Simulation summary

Within r2SCAN with HSE06 band edges, Se on Zn's site in ZnBe3Se4 (P-43m) (remark: further charges may be stable) is found to have a transition level above valence band (+2/+1) of 0.45 eV, a transition level below conduction band (+2/+1) of 3.11 eV, a transition level above valence band (+1/0) of 1.05 eV, a transition level below conduction band (+1/0) of 2.51 eV, a transition level above valence band (0/-2) of 2.25 eV and a transition level below conduction band (0/-2) of 1.31 eV.
N on S's site in Ag2ZnSiS4 (Pmn21) (site 2a at 0 0.65 0.32) was studied in DD-RSH-CAM, where its transition level above valence band (0/-1) equals 0.87 eV and its transition level below conduction band (0/-1) equals 2.19 eV.
A Cl dopant on an O site (Cl<sub>O</sub>) in alpha-quartz-type aluminium phosphate (direct coordinates 0.16 0.74 0.78, Wyckoff symbol 6c) was studied in HSE, where its transition level above valence band (+1/-1) equals 5.09 eV and its transition level below conduction band (+1/-1) equals 2.62 eV.
Within HSE, interstitial P in chalcopyrite ZnGeP2 (I-42d) is found to have a transition level above valence band (+1/0) of 0.97 eV, a transition level below conduction band (+1/0) of 0.92 eV, a transition level above valence band (0/-1) of 1.02 eV and a transition level below conduction band (0/-1) of 0.87 eV.
A Cu antisite on the Y site (Cu<sub>Y</sub>) in YCuTeS (P2<sub>1</sub>/c) was studied in r2SCAN with HSE06 band edges (remark: further charges may be stable), where its transition level above valence band (-1/-2) equals 0.12 eV and its transition level below conduction band (-1/-2) equals 1.01 eV.
Within HSE, a Te interstitial (Te<sub>i</sub>) in Cd<sub>4</sub>Te<sub>3</sub>Se (Pmm2) (remark: further charges may be stable) is found to have a transition level above valence band (+2/0) of 0.16 eV and a transition level below conduction band (+2/0) of 1.24 eV.
Within HSE, interstitial N in K3P6N11 (P4132) is found to have a transition level above valence band (+2/+1) of 0.26 eV, a transition level below conduction band (+2/+1) of 5.13 eV, a transition level above valence band (+1/0) of 2.07 eV and a transition level below conduction band (+1/0) of 3.33 eV.
A Mg dopant on an Al site (Mg<sub>Al</sub>) in AuAlTe<sub>2</sub> (Ibam) was studied in HSE, where its transition level above valence band (0/-1) equals 0.05 eV and its transition level below conduction band (0/-1) equals 1.35 eV.